Calculated properties

BaSr3Au3 (Cmcm) by r²SCAN → plasma frequency 2.23 eV, rms Fermi velocity ⟨v_F²⟩^(1/2) 3.09 ×10⁵ m/s, ρ_0λ product 33.2 ×10⁻¹⁶ Ω m², smallest principal plasma frequency 1.87 eV, largest principal plasma frequency 2.74 eV, ρλ along the most favorable axis 21.8 ×10⁻¹⁶ Ω m²
Sc4ZrCo (P4/mmm) by r²SCAN → plasma frequency 3.13 eV, rms Fermi velocity ⟨v_F²⟩^(1/2) 2.89 ×10⁵ m/s, ρ_0λ product 15.4 ×10⁻¹⁶ Ω m², smallest principal plasma frequency 2.43 eV, largest principal plasma frequency 3.43 eV, ρλ along the most favorable axis 13.3 ×10⁻¹⁶ Ω m²
CeRu2Si2 (I4/mmm) by r²SCAN → plasma frequency 3.32 eV, rms Fermi velocity ⟨v_F²⟩^(1/2) 3.32 ×10⁵ m/s, ρ_0λ product 17.8 ×10⁻¹⁶ Ω m², smallest principal plasma frequency 2.68 eV, largest principal plasma frequency 4.32 eV, ρλ along the most favorable axis 11.2 ×10⁻¹⁶ Ω m²
BiCoSbO6 (P4_2nm) by r2SCAN+U → plasma frequency 0.39 eV, rms Fermi velocity ⟨v_F²⟩^(1/2) 1.95 ×10⁵ m/s, smallest principal plasma frequency 0.38 eV, largest principal plasma frequency 0.41 eV, ρλ along the most favorable axis 971 ×10⁻¹⁶ Ω m²
Mg2Pd3Si2 (R3m) by r²SCAN → plasma frequency 5.42 eV, rms Fermi velocity ⟨v_F²⟩^(1/2) 6.78 ×10⁵ m/s, ρ_0λ product 12.5 ×10⁻¹⁶ Ω m², smallest principal plasma frequency 4.71 eV, largest principal plasma frequency 5.75 eV, ρλ along the most favorable axis 11.6 ×10⁻¹⁶ Ω m²
Sr2NiRhGe2 (Ibam) by r2SCAN+rVV10 → plasma frequency 2.91 eV, rms Fermi velocity ⟨v_F²⟩^(1/2) 4.11 ×10⁵ m/s, ρ_0λ product 25.2 ×10⁻¹⁶ Ω m², smallest principal plasma frequency 2.57 eV, largest principal plasma frequency 3.44 eV, ρλ along the most favorable axis 17.9 ×10⁻¹⁶ Ω m²
La3Pd2Ge3 (Cmcm) by r²SCAN → plasma frequency 2.05 eV, rms Fermi velocity ⟨v_F²⟩^(1/2) 3.08 ×10⁵ m/s, ρ_0λ product 38.7 ×10⁻¹⁶ Ω m², smallest principal plasma frequency 1.19 eV, largest principal plasma frequency 2.73 eV, ρλ along the most favorable axis 24.4 ×10⁻¹⁶ Ω m²
NpCoGe (P-1) by r²SCAN → plasma frequency 2.62 eV, rms Fermi velocity ⟨v_F²⟩^(1/2) 2.54 ×10⁵ m/s, ρ_0λ product 20.4 ×10⁻¹⁶ Ω m², smallest principal plasma frequency 1.93 eV, largest principal plasma frequency 2.94 eV, ρλ along the most favorable axis 16.1 ×10⁻¹⁶ Ω m²
Pd2PtTe2 (Ibam) by r²SCAN → plasma frequency 3.73 eV, rms Fermi velocity ⟨v_F²⟩^(1/2) 3.94 ×10⁵ m/s, ρ_0λ product 15.2 ×10⁻¹⁶ Ω m², smallest principal plasma frequency 3.36 eV, largest principal plasma frequency 3.91 eV, ρλ along the most favorable axis 13.4 ×10⁻¹⁶ Ω m²
Y3NiAl2 (Pnma) by r²SCAN → plasma frequency 2.03 eV, rms Fermi velocity ⟨v_F²⟩^(1/2) 2.30 ×10⁵ m/s, ρ_0λ product 29.1 ×10⁻¹⁶ Ω m², smallest principal plasma frequency 1.51 eV, largest principal plasma frequency 2.52 eV, ρλ along the most favorable axis 20.0 ×10⁻¹⁶ Ω m²
ZrFe4Zn (F-43m) by r²SCAN → plasma frequency 3.46 eV, rms Fermi velocity ⟨v_F²⟩^(1/2) 2.12 ×10⁵ m/s, ρ_0λ product 11.4 ×10⁻¹⁶ Ω m², spin polarization of the current 34 %
Ni4Zn5 (I4/mmm) by r²SCAN → plasma frequency 4.78 eV, rms Fermi velocity ⟨v_F²⟩^(1/2) 4.31 ×10⁵ m/s, ρ_0λ product 10.4 ×10⁻¹⁶ Ω m², smallest principal plasma frequency 4.41 eV, largest principal plasma frequency 5.44 eV, ρλ along the most favorable axis 7.85 ×10⁻¹⁶ Ω m²
NpCo2 (R3m) by r²SCAN → plasma frequency 1.11 eV, rms Fermi velocity ⟨v_F²⟩^(1/2) 0.77 ×10⁵ m/s, ρ_0λ product 37.4 ×10⁻¹⁶ Ω m², smallest principal plasma frequency 1.10 eV, largest principal plasma frequency 1.11 eV, ρλ along the most favorable axis 34.3 ×10⁻¹⁶ Ω m²
Ni2PtSe6 (C2/m) by r2SCAN+rVV10 → plasma frequency 3.50 eV, rms Fermi velocity ⟨v_F²⟩^(1/2) 4.58 ×10⁵ m/s, ρ_0λ product 19.6 ×10⁻¹⁶ Ω m², smallest principal plasma frequency 3.33 eV, largest principal plasma frequency 3.67 eV, ρλ along the most favorable axis 18.6 ×10⁻¹⁶ Ω m²
Y3CuSn2 (Pnma) by r²SCAN → plasma frequency 1.59 eV, rms Fermi velocity ⟨v_F²⟩^(1/2) 2.01 ×10⁵ m/s, ρ_0λ product 42.7 ×10⁻¹⁶ Ω m², smallest principal plasma frequency 1.17 eV, largest principal plasma frequency 1.77 eV, ρλ along the most favorable axis 33.0 ×10⁻¹⁶ Ω m²
Sr2ZnSbO6 (R-3) by r²SCAN → plasma frequency 1.95 eV, rms Fermi velocity ⟨v_F²⟩^(1/2) 1.95 ×10⁵ m/s, ρ_0λ product 27.3 ×10⁻¹⁶ Ω m², smallest principal plasma frequency 1.89 eV, largest principal plasma frequency 2.08 eV, ρλ along the most favorable axis 25.5 ×10⁻¹⁶ Ω m²
Sr2Pd6SnAs (R-3m) by r²SCAN → plasma frequency 3.20 eV, rms Fermi velocity ⟨v_F²⟩^(1/2) 4.62 ×10⁵ m/s, ρ_0λ product 24.3 ×10⁻¹⁶ Ω m², smallest principal plasma frequency 2.47 eV, largest principal plasma frequency 3.51 eV, ρλ along the most favorable axis 21.1 ×10⁻¹⁶ Ω m²
Pr3InO (Pm-3m) by r²SCAN → plasma frequency 3.88 eV, rms Fermi velocity ⟨v_F²⟩^(1/2) 5.67 ×10⁵ m/s, ρ_0λ product 18.6 ×10⁻¹⁶ Ω m²
Y2CoRhB2N2 (P-4m2) by r²SCAN → plasma frequency 2.99 eV, rms Fermi velocity ⟨v_F²⟩^(1/2) 4.72 ×10⁵ m/s, ρ_0λ product 27.6 ×10⁻¹⁶ Ω m², smallest principal plasma frequency 2.84 eV, largest principal plasma frequency 3.07 eV, ρλ along the most favorable axis 24.5 ×10⁻¹⁶ Ω m²
YAu7Ga5 (Imm2) by r²SCAN → plasma frequency 4.16 eV, rms Fermi velocity ⟨v_F²⟩^(1/2) 7.36 ×10⁵ m/s, ρ_0λ product 22.2 ×10⁻¹⁶ Ω m², smallest principal plasma frequency 3.59 eV, largest principal plasma frequency 5.09 eV, ρλ along the most favorable axis 16.1 ×10⁻¹⁶ Ω m²
TiGa2Al (I-4m2) by r²SCAN → plasma frequency 4.72 eV, rms Fermi velocity ⟨v_F²⟩^(1/2) 6.24 ×10⁵ m/s, ρ_0λ product 14.3 ×10⁻¹⁶ Ω m², smallest principal plasma frequency 4.35 eV, largest principal plasma frequency 4.89 eV, ρλ along the most favorable axis 13.7 ×10⁻¹⁶ Ω m²
BaAgGe2 (Cmcm) by r²SCAN → plasma frequency 3.22 eV, rms Fermi velocity ⟨v_F²⟩^(1/2) 6.23 ×10⁵ m/s, ρ_0λ product 31.6 ×10⁻¹⁶ Ω m², smallest principal plasma frequency 1.06 eV, largest principal plasma frequency 4.42 eV, ρλ along the most favorable axis 17.8 ×10⁻¹⁶ Ω m²
Y4Bi3Se (Cmmm) by r2SCAN+rVV10 → plasma frequency 3.46 eV, rms Fermi velocity ⟨v_F²⟩^(1/2) 7.24 ×10⁵ m/s, ρ_0λ product 29.8 ×10⁻¹⁶ Ω m², smallest principal plasma frequency 3.40 eV, largest principal plasma frequency 3.53 eV, ρλ along the most favorable axis 28.8 ×10⁻¹⁶ Ω m²
HfPd5P (P4/mmm) by r²SCAN → plasma frequency 2.91 eV, rms Fermi velocity ⟨v_F²⟩^(1/2) 3.48 ×10⁵ m/s, ρ_0λ product 23.3 ×10⁻¹⁶ Ω m², smallest principal plasma frequency 2.86 eV, largest principal plasma frequency 2.94 eV, ρλ along the most favorable axis 21.0 ×10⁻¹⁶ Ω m²